DFT results

dolomite-type BaTi(BO3)2 (R-3), O vacancy / DD-RSH-CAM (remark: further charges may be stable; The perfect crystal gains by a distortion that a defect or a carrier set off in another calculation, so it is probably unstable at 0 K, and these numbers are for the undistorted form) / E(1+/2+) - E_VBM 3.81 eV
Ga₃BN₂P₂ (P3m1) / SevenNet-l3i5 (machine-learned potential) (remark: without LO-TO splitting) / highest optical phonon frequency at Γ 922 1/cm